At the r2SCAN level, Al₆Cu₃Ru (P3m1) shows a unit cell volume (Z = 1) of 148.4 Å³ and a volume per atom of 14.84 Å³. At the PBEsol level, S₅SeZn₆ (P3m1) shows a cell volume of 236.6 Å³ and a number of atoms in the cell of 12. According to HSE06, Pb₆S₅Te (C2/m) has a unit cell volume (24 atoms) of 669.3 Å³. At the r2SCAN level, CsF₃Li₂ (I4/mmm) shows a volume of the unit cell (12 atoms) of 161.2 Å³ and a volume per atom of 13.43 Å³. At the PET-OMat-S (machine-learned potential) level, Zr₂C (dizirconium carbide) (P-3m1) shows a unit-cell volume (Z = 1) of 52.14 Å³. At the r2SCAN level, Mg₂₄Pt₁₆Zn₉ (R3m) shows a unit cell volume (hexagonal axes, Z = 3) of 2506 Å³. At the EAM (force field) level, Ag₅Au₂Cu (I4/mmm) shows a conventional cell volume of 260.7 Å³ and a number of formula units Z of 2. According to r2SCAN+rVV10, BBr₄K (I4₁/a) has a unit-cell volume (24 atoms) of 709.9 Å³. At the PET-OMat-S (machine-learned potential) level, SnC (tin carbide) (P2/m) shows a volume of the unit cell of 94.41 Å³, a number of atoms in the cell of 4 and a volume per atom of 23.60 Å³. According to MACE-MPA-0 (machine-learned potential), CoCuInSc (F-43m) has a unit-cell volume of 252.0 Å³ and a number of atoms in the cell of 16. At the r2SCAN+rVV10 level, Au₃Cs₃Li₂S₄ (P2/m) shows a cell volume V of 340.1 Å³, a number of atoms in the cell of 12 and a volume per atom of 28.34 Å³. According to SevenNet-0 (machine-learned potential), AuCu₅I₆ (P3m1) has a unit-cell volume (12 atoms) of 345.0 Å³. According to PBEsol, NiScZn (Imma) has a unit cell volume (12 atoms) of 175.3 Å³. According to r2SCAN+rVV10, RbSrCaCl5 (P21/c) has a volume of the unit cell of 847.4 Å³ and a number of formula units Z of 4. At the r2SCAN level, Ca2PtInO6 (P21/c) shows a unit cell volume (Z = 2) of 245.0 Å³. According to MACE-MPA-0 (machine-learned potential), C₂GePb₃ (Cm) has a unit-cell volume of 544.1 Å³ and a number of atoms in the cell of 24. According to r2SCAN+rVV10, O₈SSc₂Se₂Zr₄ (P3m1) has a unit-cell volume of 241.2 Å³ and a number of formula units Z of 1. According to PBEsol, Ba3SrNb2O9 (P-3m1) has a unit cell volume (15 atoms) of 231.9 Å³. According to r2SCAN+rVV10, As₇In₂₄RuTe₂₄ (Cm) has a unit cell volume (112 atoms) of 3755 Å³ and a volume per atom of 33.53 Å³. At the SOGGA11 level, Fe₂Mn₃Ni (C2/m) (remark: not the ground state; doubtful) shows a volume of the conventional unit cell (12 atoms) of 139.3 Å³. According to r2SCAN+rVV10, GaI₃K₂ (Immm) has a unit-cell volume (12 atoms) of 483.1 Å³ and a volume per atom of 40.26 Å³. According to GFN1-xTB (tight binding), As₂In₃P (C222₁) has a cell volume of 660.4 Å³ and a number of atoms in the cell of 24. According to PBE+D3(BJ), In₂SSe (P3m1) has a cell volume of 443.5 Å³ and a number of formula units Z of 4. At the PET-MAD-S 1.6 (machine-learned potential) level, Ca2AgAu4Sb3 (P-4m2) shows a unit cell volume (10 atoms) of 237.7 Å³.